formula & space group & method & result \\
\hline
orthorhombic Sr$_3$TcN$_3$ & Cmcm, orthorhombic & PBEsol & cell volume 506.8 Å³; number of formula units Z 4 \\
monoclinic Hg$_3$PI$_3$ & Pm, monoclinic & PBEsol & cell volume 245.2 Å³; number of formula units Z 1 \\
tetragonal Cs$_2$CdIBr$_3$ & P4/nmm, tetragonal & r2SCAN & cell volume (14 atoms) 575.8 Å³ \\
hexagonal Ge$_3$SiC$_4$ & P$\bar{6}$m2, hexagonal & rev-vdW-DF2 & cell volume 121.6 Å³; number of formula units Z 1; volume per atom 15.20 Å³ \\
Na4TiO4 & P-1 & r2SCAN & cell volume 248.9 Å³; number of atoms in the cell 18; volume per atom 13.83 Å³ \\
orthorhombic CsYHgSe$_3$ & Cmcm, orthorhombic & PBE & cell volume 786.2 Å³; number of atoms in the cell 24 \\
rhombohedral Li$_4$NCl & R$\bar{3}$m, rhombohedral & r2SCAN & cell volume (hexagonal axes) 225.0 Å³; number of formula units Z 3 \\
rhombohedral Cu$_4$Al$_3$ & R$\bar{3}$, rhombohedral & r2SCAN & cell volume (hexagonal axes) 530.0 Å³; number of atoms in the cell 42 \\
monoclinic Ge$_2$SSe & P2$_1$/m, monoclinic & rev-vdW-DF2 & cell volume 177.3 Å³; number of formula units Z 2 \\
PbHgTe2 & P-4m2 & MACE-MPA-0 (machine-learned potential) & cell volume 173.0 Å³; number of atoms in the cell 4 \\
orthorhombic ScCoSi & Pnma, orthorhombic & PBEsol & cell volume 169.8 Å³; number of atoms in the cell 12; volume per atom 14.15 Å³ \\
monoclinic Cu$_3$HgZn & C2/c, monoclinic & PBEsol & cell volume (20 atoms) 270.9 Å³; volume per atom 13.54 Å³ \\